DFT results

DFT (r2SCAN) gives RbOH·H$_{2}$O (Cmc2$_{1}$) a splitting of the top two valence bands of 0.00 eV.
r²SCAN+rVV10 gives RbCaPS$_{4}$ (P2$_{1}$/m) a splitting of the top two valence bands of 0.12 eV.
DFT (r2SCAN) predicts that ordered K$_{1.5}$Li$_{0.5}$PdO$_{3}$ (C2/m) has a splitting of the top two valence bands of 0.19 eV.
DFT (r2SCAN) predicts that Cu2InAlSe2S2 (C2) has a splitting of the top two valence bands of 0.00 eV.
r²SCAN+rVV10 gives KNa2Tl3Cl6 (C2/m) a splitting of the top two valence bands of 0.19 eV.
DFT (r2SCAN) gives pentabismuth heptaoxide nitrate (Bi$_{5}$O$_{7}$(NO$_{3}$)) (P2$_{1}$/c) a splitting of the top two valence bands of 0.00 eV.
DFT (r2SCAN) gives BaLaMgNbO6 (F-43m) a splitting of the top two valence bands of 0.00 eV.
r²SCAN+rVV10 gives Li$_{2}$YScTe$_{4}$ (P2/m) a splitting of the top two valence bands of 0.00 eV.